DFT results

We ran r²SCAN+rVV10 shifted to the HSE06 gap on ordered Cs$_{0.25}$Rb$_{0.75}$Br (Pm$\bar{3}$m) and found that its onset of direct absorption at 10 per μm is 6.31 eV, its direct absorption at 589 nm is 0.00 per μm and its efficiency of an ideal solar cell 0.5 μm thick by direct absorption is 0.0 %.
We ran r²SCAN+rVV10 shifted to the HSE06 gap on Cs$_{2}$SeBr$_{2}$F$_{4}$ (I4/mmm) and found that its onset of direct absorption at 10 per μm is 2.27 eV, its direct absorption at 589 nm is 0.00 per μm and its efficiency of an ideal solar cell 0.5 μm thick by direct absorption is 17.1 %.
We ran r²SCAN+U+rVV10 shifted to the HSE06 gap on MnAu$_{2}$F$_{8}$ (P$\bar{1}$) and found that its onset of direct absorption at 10 per μm is 1.30 eV and its efficiency of an ideal solar cell 0.5 μm thick by direct absorption is 32.8 %.
When Ca$_{2}$Ta$_{2}$O$_{7}$ (Fd$\bar{3}$m) is calculated with r²SCAN shifted to the HSE06 gap, the onset of direct absorption at 10 per μm is 5.37 eV, the direct absorption at 589 nm is 0.00 per μm and the efficiency of an ideal solar cell 0.5 μm thick by direct absorption is 0.1 %.
When CoK₂RbH₆ (Fm3̄m) is calculated with r²SCAN shifted to the HSE06 gap, the onset of direct absorption at 10 per μm is 6.38 eV, the direct absorption at 589 nm is 0.00 per μm and the efficiency of an ideal solar cell 0.5 μm thick by direct absorption is 0.0 %.
When Ba2YNbO6 (Pn-3) is calculated with r²SCAN shifted to the HSE06 gap, the onset of direct absorption at 10 per μm is 4.96 eV, the direct absorption at 589 nm is 0.00 per μm and the efficiency of an ideal solar cell 0.5 μm thick by direct absorption is 0.0 %.
When Cs2SrCaCl6 (Fm-3m) is calculated with r²SCAN+rVV10 shifted to the HSE06 gap, the onset of direct absorption at 10 per μm is 7.36 eV, the direct absorption at 589 nm is 0.00 per μm and the efficiency of an ideal solar cell 0.5 μm thick by direct absorption is 0.0 %.
We ran r²SCAN+rVV10 shifted to the HSE06 gap on LiTl$_{2}$ScCl$_{6}$ (Fm$\bar{3}$m) and found that its onset of direct absorption at 10 per μm is 5.63 eV, its direct absorption at 589 nm is 0.00 per μm and its efficiency of an ideal solar cell 0.5 μm thick by direct absorption is 0.0 %.